Calculated properties

SrGaSi (space group P-6m2) | r2SCAN | cell volume (3 atoms): 71.52 Å³
Si2C (space group P2/m) | PBEsol | cell volume (Z = 4): 152.8 Å³
Sr4Ca3Ni3 (space group P6_3mc) | PBE | cell volume (20 atoms): 636.8 Å³ | volume per atom: 31.84 Å³
AgAs2 (space group Pnnm) | LDA (remark: doubtful: it relaxed to a cell whose proportions differ from the given one's by over 8%) | cell volume: 124.1 Å³ | number of formula units Z: 2
B2PAs (space group Cm) | PET-OMat-S (machine-learned potential) | cell volume (Z = 6): 308.7 Å³
cubic CsClO4 | HSE06 | cell volume: 521.3 Å³ | number of formula units Z: 4
LiCuIn4 (space group I422) | PBE | cell volume: 253.4 Å³ | number of atoms in the cell: 12
NaLaTa2O6 (space group Fm-3m) | PBEsol | cell volume: 508.9 Å³ | number of atoms in the cell: 40
MgZn3Te4 (space group I-42m) | r2SCAN+rVV10 | cell volume: 470.4 Å³ | number of atoms in the cell: 16
Mn2CoIrNi5 (space group Cm) | PBEsol | cell volume: 200.1 Å³ | number of formula units Z: 2 | volume per atom: 11.12 Å³
Pb4CdTe5 (space group Immm) | HSE06 | cell volume: 666.0 Å³ | number of atoms in the cell: 20 | volume per atom: 33.30 Å³
CuSnAs2 (space group I-42d) | PBE | cell volume: 395.7 Å³ | number of atoms in the cell: 16
NaLiN2O6 (space group R-3) | PBE | cell volume (hexagonal axes): 343.3 Å³ | number of formula units Z: 3
TlInS (space group Cmcm) | LDA | cell volume: 308.4 Å³ | number of formula units Z: 4 | volume per atom: 25.70 Å³
ScPt2Ga (space group I4/mmm) | PET-MAD-S 1.6 (machine-learned potential) | cell volume (8 atoms): 127.3 Å³
Cs2SiF6 (space group Fm-3m) | r2SCAN | cell volume: 701.3 Å³ | number of formula units Z: 4